- CdPb2Sn3Te6 [C2/m]: PET-MAD-S 1.6 (machine-learned potential) cell volume (Z = 2) 785.5 Å³, volume per atom 32.73 Å³
- Ba3BiO [Pm-3m]: r2SCAN+rVV10 volume of the unit cell (Z = 1) 158.5 Å³
- BaZn2O3 [Cmc21]: HSE06 cell volume (24 atoms) 361.0 Å³
- Mo3S2Te4 [P3m1]: PET-OMAD-S+D3(BJ) (machine-learned potential) conventional cell volume (9 atoms) 190.0 Å³